DFT results

We ran r²SCAN+rVV10 on BaSrSiSe4 in P21 and found that its unit cell volume is 404.9 Å³, its number of formula units Z is 2 and its volume per atom is 28.92 Å³.
We ran r²SCAN+SOC on NaMgLa2 in Pmm2 and found that its unit cell volume is 131.3 Å³ and its number of atoms in the cell is 4.
We ran PBEsol on LiPt7 in Fm-3m and found that its unit cell volume (Z = 4) is 465.1 Å³.
When SrY3HfN5 in P2_1/m is calculated with r²SCAN+rVV10, the unit cell volume is 1153 Å³ and the number of formula units Z is 8.
When Cs2MgSnSe4 in I-42m is calculated with r²SCAN+rVV10, the unit cell volume is 518.4 Å³ and the number of atoms in the cell is 16.
We ran r2SCAN on La9Pt26B10 in I4/mmm and found that its unit cell volume is 1504 Å³, its number of formula units Z is 2 and its volume per atom is 16.71 Å³.
When L21 Ni2CuSn is calculated with LDA, the unit cell volume is 199.4 Å³, the number of atoms in the cell is 16 and the volume per atom is 12.46 Å³.
When barium chromate in I-42m is calculated with r²SCAN+rVV10, the unit cell volume (Z = 2) is 205.1 Å³ and the volume per atom is 17.09 Å³.
When UAuCu4 in F-43m is calculated with MACE-MPA-0 (machine-learned potential), the unit cell volume is 365.8 Å³ and the number of formula units Z is 4.
When CoAg3Al3 in R3m is calculated with r2SCAN, the unit cell volume (hexagonal axes, Z = 3) is 327.5 Å³.
We ran GAM on Sr2RhFeGe2 in P-4m2 and found that its unit cell volume (6 atoms) is 147.7 Å³.
When Si5CGe4 in Imm2 is calculated with PBEsol, the unit cell volume is 370.1 Å³ and the number of atoms in the cell is 20.